FeSbO₄ (No. 8) / r2SCAN+U / total magnetic moment per formula unit: 1.67 μB
Mn₂N (No. 58) / DFT-HSE06 (remark: doubtful: it relaxed to a cell whose proportions differ from the given one's by over 8%; another spin order may be lower) / total magnetic moment per formula unit: 8.94 μB
VCoGa8 (P4/nmm) / DFT-r2SCAN / total magnetic moment per formula unit: 0.00 μB
CaS (No. 216) / DFT-HSE06 / total magnetic moment per formula unit: 0.00 μB
Ti5Al8 (C2/m) / DFT-r2SCAN / total magnetic moment per formula unit: 0.66 μB
Sn₂Mn (No. 140) / DFT-r2SCAN / total magnetic moment per formula unit: 0.00 μB
Pd₂Co₅FeN₂ (No. 139) / DFT-r2SCAN / total magnetic moment per formula unit: 12.4 μB
HgRb₂H₄ (No. 62) / r2SCANh / total magnetic moment per formula unit: 0.00 μB
Al₅Ir₂NiCo₂ (No. 8) / DFT-r2SCAN (remark: another spin order may be lower) / total magnetic moment per formula unit: 1.85 μB
ZnMgSiO₄ (No. 146) / DFT-r2SCAN / total magnetic moment per formula unit: 0.00 μB
NaRu2O4 (Pnma) / DFT-r2SCAN / total magnetic moment per formula unit: 0.00 μB
Cu₂RhTi₂Ge₂Si₂ (No. 19) / DFT-r2SCAN / total magnetic moment per formula unit: 0.00 μB
FeCoNi2 (F-43m) / DFT-PBE / total magnetic moment per formula unit: 5.62 μB
Sb₂TiFeO₆ (No. 25) / DFT-r2SCAN (remark: not the ground state) / total magnetic moment per formula unit: 4.02 μB
Fe2VO3F3 (Pmn21) / PBE+U / total magnetic moment per formula unit: 0.00 μB
Fe₂Sr₂LiN₃ (No. 15) / DFT-r2SCAN / total magnetic moment per formula unit: 0.00 μB
TiCrN₂ (No. 8) / DFT-HSE06 / total magnetic moment per formula unit: 0.00 μB
NiCo (No. 166) / DFT-r2SCAN / total magnetic moment per formula unit: 2.5 μB
PtIrFeV (No. 47) / DFT-r2SCAN / total magnetic moment per formula unit: 1.73 μB
Au₂MnBa (No. 123) / rVV10 (remark: another spin order may be lower) / total magnetic moment per formula unit: 4.13 μB
InBi₁₅La₁₆O₄₈ (No. 146) / B3LYP / total magnetic moment per formula unit: 0.00 μB
Ti₅HfN₆ (No. 12) / DFT-r2SCAN / total magnetic moment per formula unit: 0.00 μB
CrFe₂Rb₅O₆ (No. 122) / PBE+U (remark: another spin order may be lower) / total magnetic moment per formula unit: 5.00 μB
Pt₃CoO₆ (No. 65) / DFT-HSE06 (remark: the magnetic order is undecided) / total magnetic moment per formula unit: 0.00 μB